Calculated properties

| crystal | space group | theory | result |
|---|---|---|---|
| trigonal Ba<sub>3</sub>TaTi<sub>2</sub>O<sub>9</sub> | P-3m1 | MACE-MPA-0 (machine-learned potential) | cell volume V 203.7 Å³; number of atoms in the cell 15 |
| c-BP | - | DFT-PBE | cell volume V 94.08 Å³; number of formula units Z 4; volume per atom 11.76 Å³ |
| triclinic Hf<sub>2</sub>WO<sub>7</sub> | P1 | r2SCAN+rVV10 | cell volume V 948.8 Å³; number of formula units Z 8 |
| rhombohedral LiHgSeI | R3m | PBEsol+D3 | cell volume V (hexagonal axes, 12 atoms) 346.2 Å³ |
| orthorhombic TaNi<sub>3</sub> | Fmmm | DFT-r2SCAN | cell volume V 192.1 Å³; number of formula units Z 4 |
| rhombohedral ordered CdSe<sub>0.5</sub>S<sub>0.5</sub> | R3m | DFT-PBE | cell volume V (hexagonal axes, 12 atoms) 334.0 Å³ |
| AuAg3 | Cmmm | EAM (force field) | cell volume V (Z = 2) 134.7 Å³ |
| trigonal Ge<sub>2</sub>CuS<sub>3</sub> | P-3m1 | PET-OMAD-S (machine-learned potential) | cell volume V (6 atoms) 100.5 Å³; volume per atom 16.75 Å³ |
| 3R-WSe<sub>2</sub> | - | r2SCAN+D4 | cell volume V (hexagonal axes, Z = 3) 187.9 Å³ |
| monoclinic TiGe<sub>2</sub>O<sub>6</sub> | C2 | CHGNet 0.3.0 (machine-learned potential) | cell volume V 290.9 Å³; number of formula units Z 2 |
| trigonal Ca<sub>2</sub>Hf<sub>2</sub>Al<sub>6</sub>C<sub>7</sub> | P-3m1 | DFT-r2SCAN | cell volume V (Z = 1) 227.6 Å³ |
| rhombohedral InAl<sub>4</sub>P<sub>4</sub>Sb | R3m | DFT-r2SCAN | cell volume V (hexagonal axes, 30 atoms) 695.3 Å³ |